Simulation summary

compound  symmetry  functional  magnetisation μ₀M with spins free to rotate [T]  E_FM − E_min (minimum over collinear and non-collinear orders) [meV per magnetic atom]
Ca2Cu3Mn3Ti2Tc6O24  R-3  r2SCAN+U  0.25  162